Compound	Symmetry	Method	Result
triclinic KHC₂O	P1̄	r²SCAN+rVV10	volume of the conventional unit cell (Z = 16) 972.8 Å³
orthorhombic Pt₂GeSi	Pmn2₁	PET-OMat-S (machine-learned potential)	volume of the conventional unit cell 128.5 Å³; number of formula units Z 2
trigonal GeBi₃SbS₇	P3m1	LDA	volume of the conventional unit cell (12 atoms) 278.0 Å³; volume per atom 23.17 Å³
tetragonal BaAlGeF	P4/nmm	SG4	volume of the conventional unit cell 171.0 Å³; number of formula units Z 2; volume per atom 21.38 Å³
tetragonal Th₂Co₂In	P4/mbm	r²SCAN+rVV10	volume of the conventional unit cell (10 atoms) 204.7 Å³; volume per atom 20.47 Å³
monoclinic HgCd₃SSe₃	Cm	PBEsol	volume of the conventional unit cell 438.4 Å³; number of formula units Z 2
rhombohedral Y₂Cu₂O₃HSeS	R3̄m	r²SCAN+D4	volume of the conventional unit cell (hexagonal axes) 862.2 Å³; number of atoms in the cell 60; volume per atom 14.37 Å³
rhombohedral CsInCl₄	R3̄m	PBEsol	volume of the conventional unit cell (hexagonal axes) 531.7 Å³; number of formula units Z 3
trigonal Cu₂GaScO₄	P3̄m1	MACE-MPA-0 (machine-learned potential)	volume of the conventional unit cell (8 atoms) 99.35 Å³; volume per atom 12.42 Å³
Mg4HfGeO8	C2/m	PBEsol	volume of the conventional unit cell 309.9 Å³; number of atoms in the cell 28
tetragonal RbFeSe₂	I4̄2d	r²SCAN+rVV10	volume of the conventional unit cell 470.6 Å³; number of atoms in the cell 16; volume per atom 29.41 Å³
trigonal W₃MoB₈	P3m1	MACE-MPA-0 (machine-learned potential)	volume of the conventional unit cell 111.8 Å³; number of formula units Z 1
rhombohedral Ti₇Cr₆	R3̄m	PBEsol	volume of the conventional unit cell (hexagonal axes, 39 atoms) 541.8 Å³
orthorhombic Be₂As₂O₇	Cmmm	r²SCAN+rVV10	volume of the conventional unit cell (22 atoms) 205.7 Å³; volume per atom 9.350 Å³
Cs3RbK2As2	P3m1	HSE06	volume of the conventional unit cell 353.0 Å³; number of formula units Z 1
rhombohedral Si₃NbC₂N₂	R3m	PET-OMat-S (machine-learned potential)	volume of the conventional unit cell (hexagonal axes) 224.0 Å³; number of atoms in the cell 24